Ba4Ge3O10 [I4/mmm] / optPBE-vdW / unit cell volume (Z = 2): 464.9 Å³
Mg4SiGe [P4/mmm] / revPBE / unit cell volume: 133.1 Å³ / number of formula units Z: 1
platinum monoboride [I4/mmm] / PBE / unit cell volume (Z = 4): 111.2 Å³
TeCl2 [C2] / r2SCAN+rVV10 / unit cell volume (Z = 2): 172.4 Å³